First-principles data

r²SCAN gives NiAl3 [Pmmm] a density of states within about 0.4 eV of the Fermi level of 0.393 states/eV per atom.